Compound, Space group, System, Theory, Remark, Result
C15H14N2O2S, P-1, -, r2SCAN+rVV10, -, S-site V_zz 20.4 ×10²¹ V/m²; asymmetry parameter of the electric field gradient at S 0.80; S quadrupolar coupling constant C_Q (absolute value) 34.2 MHz; highest pure quadrupole resonance frequency of sulfur 18.9 MHz
ZrRuZn2, Pmmn, -, r2SCAN, -, "optical dielectric constant (real part, 633 nm) 4.1; Im(ε) at 633 nm 27"
MgPd6Ga, Cmmm, -, r2SCAN, -, ρλ product along the least favorable axis 16.8 ×10⁻¹⁶ Ω m²
Ba2MgZn4Sn3, P-4m2, -, r2SCAN, -, "lightness (L*) 79; a* coordinate in CIELAB color space -1; CIELAB b* (+ yellow, − blue) 0.00; C* 1"
(11-20)-oriented MnFe4Co surface, P3m1, slab thickness = 7.3 Å, PBEsol, doubtful, mean nearest-neighbor separation 2.345 Å; z_max − z_min of the slab's atomic positions 6.184 Å; minimum atomic pair distance r_min 2.305 Å
(100)-oriented CsC2O2 surface, C2/m, "Cs-terminated, with 2 O beneath", r2SCAN, -, surface energy per unit area 0.15 J/m²
GeC, P4_2/mnm, -, RPA@r2SCAN, -, formation enthalpy 0.38 eV atom⁻¹
MgHfN2, I4_1/amd, "C_N, at the chemical potential limit most favorable to the defect", r2SCAN with HSE06 band edges, -, formation energy E_f of the defect with charge +3 for a Fermi level at the top of the valence band 1.57 eV; formation energy E_f of the defect with charge +2 for a Fermi level at the top of the valence band 2.23 eV; formation energy E_f of the defect with charge +1 for a Fermi level at the top of the valence band 2.00 eV; formation energy E_f of the defect with charge 0 for a Fermi level at the top of the valence band 2.00 eV; formation energy E_f of the defect with charge -1 for a Fermi level at the top of the valence band 2.65 eV
ScTiGe4, Amm2, -, r2SCAN, -, Ti quadrupolar coupling constant C_Q (absolute value) 5.45 MHz; highest pure quadrupole resonance frequency of titanium 1.10 MHz
C17H8Br2F4O2, P-1, -, r2SCAN+rVV10, -, hole mass along the a-axis 2.6 m₀
YbAuSi, Imm2, -, r2SCAN, -, unscreened Drude plasma energy 3.19 eV; lowest unscreened intraband plasma energy over electric-field directions 2.75 eV; lowest plasmon energy 13.87 eV; opaque-surface solar absorptance α_sol 49 %; VLT (10 nm film) 30 %; hyperbolic bandwidth 0.00 eV
Ag5Al3, P-1, -, r2SCAN, -, average Ag Bader charge -0.52 e; average Al Bader charge 0.86 e